Simulation summary

compound & symmetry & system & experimental value & method & remark & computed E_g [eV] \\
\hline
CGe2Si5 & No. 121 & - & - & HISS & - & 1.04 \\
LuAgOS & Cmme & on the lattice of LuAuOS & - & HSE & - & 2.16 \\
Gd2Fe17C3 & No. 166 & - & - & r²SCAN & - & 0.00 \\
K2LiIrCl6 & No. 87 & - & - & DFT-LDA & - & 1.56 \\
CoAu2In2 & No. 156 & - & - & GGA-PBEsol & - & 0.00 \\
YFeCd5 & No. 123 & cell parameters taken from YFeIn5 & - & HSE & - & 0.00 \\
PtHf8As4Te8 & No. 166 & - & - & r²SCAN & - & 0.00 \\
tin(IV) chloride & No. 215 & - & - & DD-r2SCANH & - & 7.08 \\
GaO & I4/mmm & - & - & r²SCAN & - & 2.15 \\
Ac2WMoN6 & P4mm & - & - & HSE & - & 0.00 \\
filled skutterudite CeFe4P12 & - & using the r²SCAN-relaxed structure & band gap 0.1 eV (filled skutterudite, NMR) & HSE & - & 1.15 \\
Sc3ZnAl2 & P4/mmm & (110) surface, 9.3 Å film & - & N12 & - & 0.00 \\
CaHgP2O7 & P-1 & - & - & r²SCAN & - & 2.82 \\
GaAlS3 & Pnma & - & - & HSE & - & 3.81 \\
Sr2ZnSb2 & No. 36 & - & - & HSE & - & 0.94 \\
Sr4As2O & P4/nmm & - & - & r²SCAN & - & 1.21 \\
La2Sn2O7 & Fd-3m & - & band gap 4.5 eV (pyrochlore) & HSE & - & 4.39 \\
Ni0.625Mg0.375WO4 & No. 13 & random solid solution & - & HSE & - & 4.17 \\
Y3GaSe4S2 & No. 1 & +3.6% (001) biaxial strain, out-of-plane dimension fixed & - & HSE & - & 2.54 \\
SrLaAsS & No. 160 & - & - & AM05 & - & 0.70 \\
BaSrCa2O8 & C2/m & - & - & evGW0@r2SCAN & - & 5.79 \\
Sr3W5N12 & No. 214 & - & - & r²SCAN & - & 1.25 \\
TmBi2O4Cl & No. 123 & - & - & HSE & 4f levels left out & 2.47 \\
ScZr2Bi & No. 63 & - & - & r²SCAN & - & 0.00 \\